Simulation summary

r2SCAN+rVV10 predicts that FrK4H5 (C2/m) has an average Fr vibrational frequency ωav of 38 cm⁻¹, an average K vibrational frequency ωav of 99 cm⁻¹ and an average H vibrational frequency ωav of 586 cm⁻¹.
r2SCAN+rVV10 predicts that P2S3 (Pmn21, no. 31) has an average P vibrational frequency ωav of 302 cm⁻¹ and an average S vibrational frequency ωav of 245 cm⁻¹.
r2SCAN+U gives delafossite CuFeO2 (R-3m) an average Cu vibrational frequency ωav of 158 cm⁻¹, an average Fe vibrational frequency ωav of 237 cm⁻¹ and an average O vibrational frequency ωav of 457 cm⁻¹.
r2SCAN+rVV10 gives Ag3TaTe2Se2 (Cmm2, no. 35) an average Ag vibrational frequency ωav of 94 cm⁻¹, an average Ta vibrational frequency ωav of 142 cm⁻¹, an average Te vibrational frequency ωav of 117 cm⁻¹ and an average Se vibrational frequency ωav of 160 cm⁻¹.
r2SCAN+U predicts that MnVO4 (Imma, no. 74) has an average Mn vibrational frequency ωav of 270 cm⁻¹, an average V vibrational frequency ωav of 354 cm⁻¹ and an average O vibrational frequency ωav of 457 cm⁻¹.
r2SCAN predicts that Ag2BiO3 (Pnn2, no. 34) has an average Ag vibrational frequency ωav of 89 cm⁻¹, an average Bi vibrational frequency ωav of 121 cm⁻¹ and an average O vibrational frequency ωav of 350 cm⁻¹.
r2SCAN+rVV10 predicts that BiSiTe3 (R-3, no. 148) has an average Bi vibrational frequency ωav of 70 cm⁻¹, an average Si vibrational frequency ωav of 326 cm⁻¹ and an average Te vibrational frequency ωav of 95 cm⁻¹.
r2SCAN gives Li2EuSiO4 (P3121, no. 152) an average Li vibrational frequency ωav of 438 cm⁻¹, an average Eu vibrational frequency ωav of 107 cm⁻¹, an average Si vibrational frequency ωav of 579 cm⁻¹ and an average O vibrational frequency ωav of 459 cm⁻¹.
r2SCAN predicts that Tb2O2S (P-3m1) has an average Tb vibrational frequency ωav of 141 cm⁻¹, an average O vibrational frequency ωav of 419 cm⁻¹ and an average S vibrational frequency ωav of 244 cm⁻¹.
r2SCAN predicts that RuIrF6 (R-3, no. 148) has an average Ru vibrational frequency ωav of 250 cm⁻¹, an average Ir vibrational frequency ωav of 183 cm⁻¹ and an average F vibrational frequency ωav of 352 cm⁻¹.
r2SCAN predicts that Ba2SrY2Cu2PtO10 (C2/m, no. 12) has an average Ba vibrational frequency ωav of 100 cm⁻¹, an average Sr vibrational frequency ωav of 134 cm⁻¹, an average Y vibrational frequency ωav of 197 cm⁻¹, an average Cu vibrational frequency ωav of 215 cm⁻¹, an average Pt vibrational frequency ωav of 197 cm⁻¹ and an average O vibrational frequency ωav of 393 cm⁻¹.
r2SCAN gives Na3Li3Sc2F12 garnet an average Na vibrational frequency ωav of 163 cm⁻¹, an average Li vibrational frequency ωav of 455 cm⁻¹, an average Sc vibrational frequency ωav of 312 cm⁻¹ and an average F vibrational frequency ωav of 269 cm⁻¹.
r2SCAN+U predicts that Sr3InCrO6 (R-3c, no. 167) has an average Sr vibrational frequency ωav of 148 cm⁻¹, an average In vibrational frequency ωav of 172 cm⁻¹, an average Cr vibrational frequency ωav of 324 cm⁻¹ and an average O vibrational frequency ωav of 384 cm⁻¹.
r2SCAN gives Eu7Cl2F12 (P-6, no. 174) an average Eu vibrational frequency ωav of 107 cm⁻¹, an average Cl vibrational frequency ωav of 158 cm⁻¹ and an average F vibrational frequency ωav of 247 cm⁻¹.
r2SCAN+rVV10 gives Mg2CdSeS2 (Cmc21, no. 36) an average Mg vibrational frequency ωav of 259 cm⁻¹, an average Cd vibrational frequency ωav of 99 cm⁻¹, an average Se vibrational frequency ωav of 143 cm⁻¹ and an average S vibrational frequency ωav of 240 cm⁻¹.
r2SCAN gives juangodoyite Na2Cu(CO3)2 (P21/c, no. 14) an average Na vibrational frequency ωav of 175 cm⁻¹, an average Cu vibrational frequency ωav of 216 cm⁻¹, an average C vibrational frequency ωav of 1001 cm⁻¹ and an average O vibrational frequency ωav of 513 cm⁻¹.
r2SCAN+U predicts that Ca4CoO6 (R-3c, no. 167) has an average Ca vibrational frequency ωav of 229 cm⁻¹, an average Co vibrational frequency ωav of 338 cm⁻¹ and an average O vibrational frequency ωav of 395 cm⁻¹.
r2SCAN gives Zn(OH)2 (P212121, no. 19) an average Zn vibrational frequency ωav of 178 cm⁻¹, an average O vibrational frequency ωav of 428 cm⁻¹ and an average H vibrational frequency ωav of 1700 cm⁻¹.
r2SCAN gives NdNiAl (P-62m, no. 189) an average Nd vibrational frequency ωav of 100 cm⁻¹, an average Ni vibrational frequency ωav of 130 cm⁻¹ and an average Al vibrational frequency ωav of 240 cm⁻¹.
r2SCAN predicts that Ca2PtRhO6 (C2/m, no. 12) has a first moment of the normalized phonon density of states of 363 cm⁻¹, a Debye temp. (from avg. phonon frequency) of 697 K, a largest phonon band gap of 7 cm⁻¹, an energy of zero-point lattice vibrations of 67.6 meV atom⁻¹ and a specific heat at constant volume at 298 K of 0.401 J/g·K.
r2SCAN gives Mn2GaCr3Se8 (R-3m, no. 166) an average Mn vibrational frequency ωav of 167 cm⁻¹, an average Ga vibrational frequency ωav of 138 cm⁻¹, an average Cr vibrational frequency ωav of 223 cm⁻¹ and an average Se vibrational frequency ωav of 154 cm⁻¹.
r2SCAN gives Ba2LaCu5S6 (C2/m, no. 12) an average Ba vibrational frequency ωav of 84 cm⁻¹, an average La vibrational frequency ωav of 120 cm⁻¹, an average Cu vibrational frequency ωav of 116 cm⁻¹ and an average S vibrational frequency ωav of 226 cm⁻¹.
r2SCAN gives Dy2W3O12 (C2/c, no. 15) an average Dy vibrational frequency ωav of 133 cm⁻¹, an average W vibrational frequency ωav of 197 cm⁻¹ and an average O vibrational frequency ωav of 472 cm⁻¹.
r2SCAN gives Rb2CeO3 (C2/m, no. 12) an average Rb vibrational frequency ωav of 91 cm⁻¹, an average Ce vibrational frequency ωav of 155 cm⁻¹ and an average O vibrational frequency ωav of 304 cm⁻¹.